DFT-r2SCAN predicts that rhombohedral Ba3GeO5 [R3m, rhombohedral] (remark: signs depend on the cell's orientation) has a second harmonic generation (SHG) coefficient d33 of -5.36 pm/V, a second harmonic generation (SHG) coefficient d31 of 3.17 pm/V and a second harmonic generation (SHG) coefficient d22 of 1.45 pm/V. DFT-r2SCAN predicts that monoclinic YMoB3 [P21/m, monoclinic] has an elastic stiffness constant C46 of 6.3 GPa. SevenNet-0 (machine-learned potential) gives orthorhombic Ni2AuSn [Amm2, orthorhombic] (remark: doubtful: it relaxed to a cell whose proportions differ from the given one's by over 8%) an average volume per atom of 15.5 Å³/atom. DFT-r2SCAN predicts that cubic YPd3S4 [Pm-3n, cubic] has an average volume per atom of 18.6 Å³/atom. DFT-r2SCAN gives orthorhombic Ba4Ag [Fdd2, orthorhombic] an average volume per atom of 58.5 Å³/atom. DFT-PBEsol predicts that tetragonal Ni5Co2Sn [I4/mmm, tetragonal] has a unit cell dimension a of 3.579 Å, a unit-cell parameter c of 14.29 Å, a mass density of 9.616 g/cm3, a mean NN distance of 2.450 Å, a shortest bond length from Sn to its first coordination sphere of 2.531 Å and a longest center-to-vertex distance in the Sn coordination polyhedron of 2.627 Å. DFT-HSE06 gives Ni3RhO6 [R-3] a largest sphere-integrated Ni moment magnitude of 1.51 Bohr magnetons, a largest sphere-integrated Rh moment magnitude of 0.99 Bohr magnetons and a largest sphere-integrated O moment magnitude of 0.11 Bohr magnetons. r²SCAN+rVV10+SOC predicts that BaCu2 [Cmmm] has a calculated bandgap energy of 0.00 eV. DFT-r2SCAN gives rhombohedral Mg2Al3TiS8 [R-3m, rhombohedral] an average on-site harmonic force constant for magnesium of 118 N/m, an average on-site harmonic force constant for aluminum of 126 N/m, an average on-site harmonic force constant for titanium of 158 N/m and an average on-site harmonic force constant for sulfur of 142 N/m. r²SCAN+rVV10 gives cubic Fr2CuScCl6 [Fm-3m, cubic] a highest ν_NQR(Cl) of 8.98 MHz. DFT-PBEsol gives hexagonal barium nickel trioxide [P63mc, hexagonal] (+2.4% strain along [1-100], no Poisson relaxation) (remark: doubtful: the cells may differ in a second way, such as a distortion that only some of them made, so their differences needn't come from the stated change) a lowest zone-centre optic mode frequency (negative when imaginary) of -36.01 cm^-1 and a one-third of the trace of the high-frequency dielectric tensor of 6.213. DFT-r2SCAN gives monoclinic CaSi7N10 [Pc, monoclinic] an energy above the convex hull of 54 meV per atom, a cohesion energy of 5.87 eV per atom and a mass density of 2.94 g/cm3. PET-OMAD-S (machine-learned potential) predicts that HfCuGa [Immm] has a formation energy from the elements of -0.38 eV per atom. DFT-r2SCAN gives tetragonal NbNiAl [I4mm, tetragonal] a Nb 4d PDOS per atom integrated over occupied states of 4.4, a band center ε_4d − EF of occupied Nb states of -2.17 eV, a Ni 3d PDOS per atom integrated over occupied states of 8.9, a band center ε_3d − EF of occupied Ni states of -2.24 eV, an Al 3p PDOS per atom integrated over occupied states of 2.3 and a band center ε_3p − EF of occupied Al states of -3.73 eV. DFT-r2SCAN predicts that TlAc2PuO8 [P2/m] has an electron effective mass along an axis tilted 15 degrees from [10−1] of 15 m0 and a me* (20° from a*) of 28 m0. r²SCAN+rVV10 shifted to the HSE06 gap predicts that orthorhombic Cs2CoVSe4 [Fddd, orthorhombic] has a calculated absorption onset relative to the band gap of 0.01 eV, a lowest photon energy with direct absorption coefficient α_dir ≥ 10 μm⁻¹ of 1.58 eV, a direct optical absorption coefficient α at λ = 589 nm of 7.6 per μm and a η_max of an ideal 0.5 μm thick solar cell (direct transitions only) of 31.4 %. PET-OMat-S (machine-learned potential) gives tetragonal Ru2CoPt4Al [P4/mmm, tetragonal] (remark: not the ground state) a formation energy from the elements of -0.19 eV per atom. DFT-r2SCAN gives tetragonal CoNi2 [I4/mmm, tetragonal] (+1% (001) biaxial strain) a lowest zone-centre optic mode frequency (negative when imaginary) of 184.6 cm^-1. DFT-HSE06 gives orthorhombic TiW [Imma, orthorhombic] (at the lattice parameters of TiV) a calculated bandgap energy of 0.00 eV. r²SCAN+rVV10 gives orthorhombic FrCm2Cl8 [Cmmm, orthorhombic] a Fermi-level DOS including spin-orbit effects of 0.04 per eV per atom. DFT-r2SCAN gives chalcopyrite magnesium silicon nitride [I-42d, tetragonal] (remark: signs depend on the cell's orientation) a piezoelectric charge coefficient d14 of 2.8 pC/N and a piezoelectric charge coefficient d36 of 10.2 pC/N. r²SCAN+rVV10 gives NiSi (001) [Pnma]/TiNb3O6 (11-20) [R-3] (remark: this method failed a lab check: work of separation) a work per unit area to separate the interface into two free surfaces of 1.13 J/m2. DFT-r2SCAN gives monoclinic Mg3Au4Ga7 [C2/m, monoclinic] a Fermi-level DOS including spin-orbit effects of 0.29 per eV per atom. r²SCAN+U gives rhombohedral TiVO3 [R-3, rhombohedral] a Ti-projected mean phonon frequency of 306 cm^-1, a V-projected mean phonon frequency of 259 cm^-1 and an O-projected mean phonon frequency of 441 cm^-1.